Cu3SbS4 (P-43m) by r²SCAN -> unit cell volume (8 atoms) 155.0 Å³